hybrid DFT (HSE06) run on Sr4GeBi in C2/c finished: calculated band gap = 0.00 eV
hybrid DFT (HSE06) run on ZnPd2TiLa in I-4m2, No. 119 finished: calculated band gap = 0.00 eV
HSE06+BSE run on YScO4 in Cm, +1% biaxial strain in the (001) plane finished: binding energy of the lowest zero-momentum exciton = 1.059 eV, excitation energy of the lowest-lying bright excitonic state = 4.362 eV, index of refraction at 589 nm (excitons included) = 2.119
DFT (r2SCAN) run on interface between Cr3Si and Si(111), with interfacial Ga finished: specific interfacial energy = 1.49 J/m2
DFT (r2SCAN) run on Nb3O7F in Cmmm finished: Bader volume averaged over Nb sites = 8.8 Å³, Bader volume averaged over O sites = 13.4 Å³, Bader volume averaged over F sites = 13.0 Å³
DFT (LDA) run on γ-gallium selenide in R3m, No. 160, +2% uniaxial strain along [1-100], other dimensions held finished: lowest zone-centre optic mode frequency (negative when imaginary) = 55.41 cm^-1
DFT (r2SCAN) run on Ga2ZnTi9 in P4/mmm, No. 123 (remark: metallic, and in good metals electrons carry most of the heat) finished: Pugh's ratio B/G = 1.76, longitudinal elastic wave velocity (vl) = 6.02 km s⁻¹, transverse sound velocity = 3.42 km s⁻¹, average speed of sound = 3.80 km s⁻¹, Debye temperature TD = 448 K, κL,min = 1.1 W m⁻¹ K⁻¹
DFT (r2SCAN) run on Ti2DyLaO5S2 in I4mm, No. 107 finished: εs = 58.5
DFT (r2SCAN) run on Lu2SrS4 in Pnma, No. 62 finished: energy above hull (E_hull) = 0.0 meV/atom, cohesive energy of the solid = 5.60 eV atom⁻¹, D_calc = 5.72 g/cc; vs experiment: density = 5.84 g/cm³ (CaFe2O4 type, X-ray density)
r²SCAN+rVV10 with HSE06 band edges run on cubic SrTe(100)/cubic RbBr(100), fit 2 finished: valence band offset of the film with respect to the substrate = 2.15 eV, conduction band offset of the film with respect to the substrate = -1.01 eV
DFT (r2SCAN) run on ZnCuIr2Sc4 in R-3m, No. 166 finished: density of states at the Fermi level = 0.60 per eV per atom
PBE0 run on AlGaIn3P5 in Cm, No. 8 finished: V/N = 23.4 Å³ per atom
DFT (r2SCAN) run on O-AlNbTi2 finished: real part of the dielectric constant at a wavelength of 633 nm = 2.5, dielectric loss factor ε″ at 633 nm wavelength = 24
r²SCAN+rVV10 run on SbICl6 in P-1, No. 2 finished: Sb 5s orbital occupancy per atom = 1.3, Sb 5s-band center vs. VBM (occupied states) = -10.69 eV, Sb 5p orbital occupancy per atom = 2.2, I 5p orbital occupancy per atom = 4.7, I 5p-band center vs. VBM (occupied states) = -1.05 eV, Cl 3p orbital occupancy per atom = 5.3
DFT (r2SCAN) run on Al4IrNiSc2 in Amm2, No. 38 finished: Sc 3d projected DOS at the Fermi level (states/eV per Sc atom) = 0.87, Ni 3d projected DOS at the Fermi level (states/eV per Ni atom) = 0.35, Ir 5d projected DOS at the Fermi level (states/eV per Ir atom) = 0.33, Al 3p projected DOS at the Fermi level (states/eV per Al atom) = 0.36
r²SCAN+U run on NiMgGe2O6 in P2_1/c, No. 14 finished: hole effective mass along [001] = 2.3 m0, hole eff. mass (b direction) = 18 m0
r²SCAN+rVV10 run on orthorhombic Y3TaO7(110) on a wurtz-stannite Cu2MgSiS4(010) substrate finished: separation work = 1.09 J/m2, closest atomic contact across the interface = 2.01 Å, interfacial dipole shift = -1.44 eV
r²SCAN+rVV10 run on ZrHSeBr in R3m finished: VB1–VB2 splitting = 0.81 eV
DFT (r2SCAN) run on HfPt2Cu in P4/mmm finished: density of states at the Fermi level = 0.23 per eV per atom
DFT (r2SCAN) run on FeMgY in Cmcm, No. 63 finished: Y 4d orbital occupancy per atom = 2.4, occupied Y 4d band center relative to the Fermi level = -1.70 eV, Fe 3d orbital occupancy per atom = 6.8, occupied Fe 3d band center relative to the Fermi level = -2.42 eV
DFT (PBEsol) run on MgCu2In in P4/mmm (remark: without LO-TO splitting) finished: top zone-centre optical mode = 265 cm^-1
hybrid DFT (HSE06) run on baddeleyite-type NbON in P21/c, interstitial H finished: donor level (+1/0) above Ev = 2.74 eV, donor level (+1/0) below Ec = 0.02 eV
hybrid DFT (HSE06) run on BaInGa3 in I-4m2 finished: lowest zone-centre optic mode frequency (negative when imaginary) = 30.30 cm^-1
r²SCAN+U run on FeSrF5 in P2_1/c, No. 14 finished: stiffness coefficient c46 = -0.8 GPa